We ran HSE06 on a learned potential's paths on vacancy-mediated silver self-diffusion in AgCu2PS4 (space group Pmn2_1, orthorhombic) (ion charge: 1, path: the easiest) and found that its migration barrier by its own sites alone is 1.09 eV.